Simulation summary

C2MnO6Zn (space group R-3) was studied in r2SCAN+U, where its heat capacity C_v at 50 K equals 22 J/(mol K), its heat capacity C_v at 100 K equals 71 J/(mol K), its heat capacity C_v at 200 K equals 126 J/(mol K), its heat capacity C_v at 298 K equals 156 J/(mol K), its heat capacity C_v at 600 K equals 206 J/(mol K) and its heat capacity C_v at 1000 K equals 230 J/(mol K).